formula	space group	system	functional	remark	result
monoclinic NiPt$_2$F$_8$	C2/m, No. 12	-	HSE06	-	calculated band gap 2.8 eV
orthorhombic Sr$_2$AgZrSe$_5$	Cmc2$_1$, No. 36	-	r²SCAN+rVV10	-	nearest neighbours (Ag–Se) 2.52 Å; nearest neighbours (Zr–Se) 2.67 Å; nearest neighbours (Sr–Se) 3.06 Å
NaZr2VF11	C2/m	-	PBEsol+DMFT	-	largest lasting moment of a d shell in the paramagnet 2.966 μB; largest instantaneous moment of a d shell 3.005 μB
orthorhombic Sc$_5$MgIn$_2$	Amm2, No. 38	-	r²SCAN	-	log moment slope with log volume 0.20; hydrostatic bulk modulus 64.3 GPa
Li2Mg2MnFe(PO4)4	P1	-	r²SCAN+U	-	energy above hull 10 meV/atom; density 3.29 g/cm³
PdAsS	Pca21	-	r²SCAN	-	mean Bader charge (Pd) 0.15 e; mean Bader charge (As) 0.39 e; mean Bader charge (S) -0.55 e
zinc-blende InAs	F-43m, No. 216	Ba substitutional on In ($\mathrm{Ba_{In}}$)	r²SCAN+rVV10 with HSE06 band edges	further charges may be stable	unpaired electrons (charge +1) 0.00; unpaired electrons (charge 0) 1
orthorhombic Sc$_4$O	Cmce, No. 64	O 1s photoelectron line, reference: IrO2, in space group 136	r²SCAN	-	binding energy from the Fermi level 531.21 eV; binding energy shift 1.21 eV; initial state part of the shift 0.73 eV; screening part of the shift 0.48 eV
trigonal Cs$_2$PuBr$_6$	P-3m1, No. 164	-	HSE06+SOC	-	largest spin moment on one atom 3.722 μB; largest orbital moment on one atom, in size 4.127 μB
tetragonal PbSe$_2$	I4/mcm, No. 140	uniaxial [100] strain of -0.75%	optB88-vdW	-	lowest optical phonon at the zone centre (negative if imaginary) -30.04 cm⁻¹
triclinic ZnInAlTe$_3$Se (001) surface	P1, No. 1	outermost layer half a layer of In, subsurface 2 Te, from the bulk band edges	r²SCAN+rVV10	-	surface ionization energy 5.1 eV
Zr2V3Mo	R-3m	-	r²SCAN	-	shear modulus 35.1 GPa; Young's modulus 97.2 GPa; Poisson ratio 0.38; density 7.02 g/cm³; hydrostatic bulk modulus 140 GPa; universal anisotropy index 0.22
tetragonal Pt$_5$SiAs	P4/mmm, No. 123	-	HSE06	-	calculated band gap 0.0 eV
Ba3In2P4	C2/c	-	r²SCAN+rVV10	-	elastic constant (C11) 84.7 GPa; elastic constant (C12) 21.7 GPa; elastic constant (C13) 34.4 GPa; elastic constant (C22) 107 GPa; elastic constant (C23) 25.0 GPa; elastic constant (C33) 65.8 GPa
As4Te3SeCl4	P1	-	PET-OMat-S+D3(BJ) (machine-learned potential)	doubtful: the cell and its end members may not have kept one structure	energy of mixing from AsSeCl and AsTeCl in the C2/m structure 3.867 meV/atom
sinoite (Si$_2$N$_2$O)	-	vacancy on the Si sublattice ($\mathrm{V_{Si}}$)	HSE06	v_Si can rearrange into a lower defect	metastable transition level above valence band (0/-1) 2.88 eV; metastable transition level below conduction band (0/-1) 3.73 eV